wurtzite-stannite MgCu2SiSe4 (+1.2% [010] uniaxial strain) was studied in PBEsol, where its computed smallest direct gap equals 0.839 eV.